Ca(OH)At (No. 12) / HSE06 / calculated band gap: 3.44 eV
Ca3Al2Ge4 (C2/m) / HSE06 / calculated band gap: 0.00 eV
AuAlBr3Cl (No. 1) / HSE06 / calculated band gap: 3.51 eV
Cd4S3Se (No. 8) / HSEsol / calculated band gap: 1.79 eV
CdGaAsSe (No. 160) / PBEsol0 / calculated band gap: 1.59 eV
Ti10BBi6 (No. 162) / r2SCAN / calculated band gap: 0.00 eV
Ta5WCo4 (No. 123), lattice parameters set to Ta5WMo4 values / GAM / calculated band gap: 0.00 eV
SrCa2YbSb2O (No. 107) / HSE06 / calculated band gap: 1.15 eV
Cs2NiF5 (No. 123), uniaxial ε_[001] = -3.6%, ε⊥ = 0 / HSE06 / calculated band gap: 3.58 eV
InAl3N4 (P3m1), +1% uniaxial strain along [0001] / PBEsol / calculated band gap: 1.29 eV
Rb2MgCdCl6 (R-3m) / r2SCAN+rVV10 / calculated band gap: 4.33 eV
Ba3SrO4 (No. 221), +4.5% shear, axes [110] and [001] / HSE06 / calculated band gap: 3.43 eV